Computed values

| compound | space group | system | theory | remark | result | expt. |
|---|---|---|---|---|---|---|
| Cr4Mn2Zn3N3 | C2/c | - | DFT (r2SCAN) | - | Cr 3d electron count per atom (filled states) 4.9; chromium 3d band centre (filled states only, Fermi level at zero) -2.67 eV; Mn 3d electron count per atom (filled states) 5.5; manganese 3d band centre (filled states only, Fermi level at zero) -3.23 eV; Zn 3d electron count per atom (filled states) 10; zinc 3d band centre (filled states only, Fermi level at zero) -7.42 eV | - |
| Ti3Ta3Mn6Ge5Si | P-62m | - | DFT (r2SCAN) | - | mean atomic volume 14.9 A^3/atom | - |
| alpha-alumina | R-3c, rhombohedral | Mg–Cu complex (Mg_Al–Cu_i) | DFT (r2SCAN) | Mg_Al–Cu_i(+2) can rearrange into a lower defect; Mg_Al–Cu_i can rearrange into a lower defect | association energy (positive means attraction) for (Mg_Al-Cu_i)^2+ formed from Mg_Al^1- + Cu_i^3+ 1.66 eV | - |
| La5Pd2Bi | I4/mcm, tetragonal | - | DFT (r2SCAN) | - | La 5d electron count per atom (filled states) 2.1; lanthanum 5d band centre (filled states only, Fermi level at zero) -1.73 eV; La 4f electron count per atom (filled states) 0.1; lanthanum 4f band centre (filled states only, Fermi level at zero) -1.65 eV; Pd 4d electron count per atom (filled states) 9.2; palladium 4d band centre (filled states only, Fermi level at zero) -3.46 eV | - |
| Cu2PuI8 | C2/m, monoclinic | - | r2SCAN+U+rVV10 | - | net spin moment 0.00 μ_B/atom | - |
| CsCl-type CoGa (111) | - | top layer half a layer of Co, then Ga | DFT (r2SCAN) | - | on-site magnetic moment μ of the outermost Co atoms 1.85 μB | - |
| Fr2ZnF6 | Fm-3m, cubic | - | DFT (r2SCAN) | - | conduction-band density-of-states effective mass 13 m_e; conduction band effective density of states N_c at room temperature 1.1e+21 cm^-3; energy separation to the next conduction band of the same spin 0.00 eV; m_h 33 m_e; hole DOS effective mass 31 m_e; effective density of states at the valence band edge at room temperature 4.4e+21 cm^-3 | - |
| Fe2IrPd | Pmmm, orthorhombic | - | DFT (r2SCAN) | - | average atomic basin volume of iron from Bader analysis 10.1 Å3; average atomic basin volume of iridium from Bader analysis 17.7 Å3; average atomic basin volume of palladium from Bader analysis 16.3 Å3 | - |
| La3B4 | Immm, orthorhombic | - | DFT (r2SCAN) | - | ratio of absorption cross-section to particle volume for a small sphere suspended in water at wavelengths of 400 to 700 nm 20 μm²/μm³; ratio of absorption cross-section to particle volume for a small sphere suspended in water at wavelengths of 700 to 1350 nm 7.6 μm²/μm³ | - |
| IrAl3 | Cmcm, orthorhombic | - | DFT (r2SCAN) | - | ratio of absorption cross-section to particle volume for a small sphere suspended in water at wavelengths of 400 to 700 nm 9.6 μm²/μm³; ratio of absorption cross-section to particle volume for a small sphere suspended in water at wavelengths of 700 to 1350 nm 3.9 μm²/μm³ | - |
| Ba2SrSb2AsP3 | Cm, monoclinic | - | DFT-PBEsol | - | density of states N(E) averaged over approximately E_F ± 0.2 eV 0.228 states/eV per atom | - |
| wurtzite beryllium oxide | - | -2% equibiaxial strain in (10-10) | hybrid DFT (HSE06) | - | computed E_g (direct) 9.872 eV | unstrained BeO (P63mc): band gap 10.4 eV |